First-principles data

compound & symmetry & method & average Ti Bader charge [e] & average C Bader charge [e] & average N Bader charge [e] \\
\hline
Ti$_3$C$_2$N & No. 71 & r2SCAN & 1.83 & -1.87 & -1.75 \\